DFT results

PBE+U gives potassium niobium vanadium oxide (KNbV$_2$O$_8$) (R-3) a volume of the conventional unit cell (hexagonal axes) of 623.2 Å³, a number of atoms in the cell of 36 and a volume per atom of 17.31 Å³. HSE06 predicts that Na$_2$LiWO$_3$F$_3$ (R3) has a volume of the conventional unit cell (hexagonal axes) of 378.0 Å³, a number of atoms in the cell of 30 and a volume per atom of 12.60 Å³. r²SCAN predicts that Li2Mn2O3 (I4/mmm) has a volume of the conventional unit cell (Z = 2) of 132.3 Å³ and a volume per atom of 9.450 Å³. r2SCAN+rVV10 gives LiTlS (P4/nmm) a volume of the conventional unit cell (6 atoms) of 128.3 Å³. GFN1-xTB (tight binding) gives Ga3P2As (P3m1) a volume of the conventional unit cell of 137.8 Å³, a number of formula units Z of 1 and a volume per atom of 22.96 Å³. r²SCAN gives O1-NiO$_2$ (P-3m1) a volume of the conventional unit cell of 30.75 Å³, a number of formula units Z of 1 and a volume per atom of 10.25 Å³. RPBE predicts that IrSi3 (P63mc) has a volume of the conventional unit cell (8 atoms) of 129.0 Å³ and a volume per atom of 16.12 Å³. PET-OMat-S (machine-learned potential) predicts that intermetallic FeCoPt (Pnma) has a volume of the conventional unit cell (12 atoms) of 144.9 Å³ and a volume per atom of 12.07 Å³. OFR2 predicts that Ca2AuAl7 (P-4m2) has a volume of the conventional unit cell (10 atoms) of 202.2 Å³. PBE predicts that cobalt platinum nickel silicide (CoPt$_2$NiSi$_2$) (R3m) has a volume of the conventional unit cell (hexagonal axes) of 251.1 Å³ and a number of atoms in the cell of 18. r²SCAN gives BaMnSbAs (Imm2) a volume of the conventional unit cell (Z = 4) of 450.7 Å³. vdW-DF-C09 predicts that ordered Hf$_{0.5}$Zr$_{0.5}$O$_2$ (P-4m2) has a volume of the conventional unit cell (6 atoms) of 66.51 Å³.